Calculated properties

When Sn2BiTaO6 (space group Pmm2) is calculated with HSE06, the computed band gap is 2.41 eV.
We ran r²SCAN on FeCu₃S₈ (space group R-3) and found that its net moment is 0.00 μB per atom.